| formula | space group | system | theory | result |
|---|---|---|---|---|
| theta-copper dialuminide | - | temperature: 600 K | r2SCAN | frequency below which heat is carried (50%) 72 cm-1; frequency below which heat is carried (90%) 196 cm-1 |
| BaSeS3 | Pnma | at 300 K | r²SCAN+rVV10 | frequency below which heat is carried (50%) 34 cm-1; frequency below which heat is carried (90%) 113 cm-1 |
| olivine cobalt orthosilicate | - | temperature: 600 K | r²SCAN+U | frequency below which heat is carried (50%) 77 cm-1; frequency below which heat is carried (90%) 221 cm-1 |
| Cs$_{2}$PtC$_{2}$ | P$\bar{3}$m1 | temperature: 600 K | r2SCAN | frequency below which heat is carried (50%) 91 cm-1; frequency below which heat is carried (90%) 409 cm-1 |
| MnPdTiSe4 | Cm | at 300 K | r2SCAN | frequency below which heat is carried (50%) 43 cm-1; frequency below which heat is carried (90%) 125 cm-1 |
| Ba2CoF6 | P-1 | at 300 K | r²SCAN+U | frequency below which heat is carried (50%) 44 cm-1; frequency below which heat is carried (90%) 260 cm-1 |
| Li$_{2}$AlO(BO$_{3}$) | P2$_{1}$/c | temperature: 600 K | r2SCAN | frequency below which heat is carried (50%) 73 cm-1; frequency below which heat is carried (90%) 201 cm-1 |
| Ba$_{2}$MgB$_{6}$O$_{12}$ | R$\bar{3}$ | temperature: 600 K | r2SCAN | frequency below which heat is carried (50%) 57 cm-1 |
| lanthanum yttrium sulfide | P2$_{1}$/m | temperature: 300 K | r2SCAN | frequency below which heat is carried (50%) 47 cm-1; frequency below which heat is carried (90%) 131 cm-1 |
| AsPO5 | P212121 | at 300 K | r2SCAN | frequency below which heat is carried (50%) 89 cm-1; frequency below which heat is carried (90%) 203 cm-1 |
| NaGe$_{3}$P$_{3}$ | Pmc2$_{1}$ | temperature: 600 K | r2SCAN | frequency below which heat is carried (50%) 59 cm-1; frequency below which heat is carried (90%) 133 cm-1 |
| LiPdGaF$_{6}$ | P$\bar{3}$1c | temperature: 300 K | r2SCAN | frequency below which heat is carried (50%) 59 cm-1; frequency below which heat is carried (90%) 123 cm-1 |
| Ba$_{2}$MnNbO$_{6}$ | C2/c | temperature: 300 K | r²SCAN+U | frequency below which heat is carried (50%) 59 cm-1; frequency below which heat is carried (90%) 207 cm-1 |
| BaAgScSe$_{3}$ | Cmcm | temperature: 300 K | r²SCAN+rVV10 | frequency below which heat is carried (50%) 37 cm-1; frequency below which heat is carried (90%) 127 cm-1 |
| Y2CBr2 | R-3m | at 600 K | r²SCAN+rVV10 | frequency below which heat is carried (50%) 61 cm-1; frequency below which heat is carried (90%) 164 cm-1 |
| Ba$_{6}$SeS$_{5}$ | C2/m | temperature: 600 K | r²SCAN+rVV10 | frequency below which heat is carried (50%) 34 cm-1; frequency below which heat is carried (90%) 80 cm-1 |
| CrMo$_{2}$Se$_{2}$S$_{4}$ | R3m | temperature: 300 K | r²SCAN+rVV10 | frequency below which heat is carried (50%) 91 cm-1; frequency below which heat is carried (90%) 167 cm-1 |
| Ba$_{3}$Cu$_{3}$Sc$_{4}$O$_{12}$ | I4/mcm | temperature: 300 K | r2SCAN | frequency below which heat is carried (50%) 54 cm-1; frequency below which heat is carried (90%) 316 cm-1 |
| chi-WCo$_{3}$ | - | temperature: 300 K | r2SCAN | frequency below which heat is carried (50%) 111 cm-1; frequency below which heat is carried (90%) 232 cm-1 |
| wolframite-type scandium niobate | - | temperature: 600 K | r2SCAN | frequency below which heat is carried (50%) 92 cm-1; frequency below which heat is carried (90%) 313 cm-1 |
| CoIn$_{3}$ | P4$_{2}$/mnm | temperature: 600 K | r2SCAN | frequency below which heat is carried (50%) 37 cm-1; frequency below which heat is carried (90%) 138 cm-1 |
| zircon-type erbium phosphate | - | temperature: 300 K | r2SCAN | frequency below which heat is carried (50%) 71 cm-1; frequency below which heat is carried (90%) 159 cm-1 |
| FeTaO4 | Pbcn | at 300 K | r²SCAN+U | frequency below which heat is carried (50%) 66 cm-1; frequency below which heat is carried (90%) 195 cm-1 |
| MnCu$_{3}$ | Pm$\bar{3}$m | temperature: 300 K | r2SCAN | frequency below which heat is carried (50%) 103 cm-1; frequency below which heat is carried (90%) 165 cm-1 |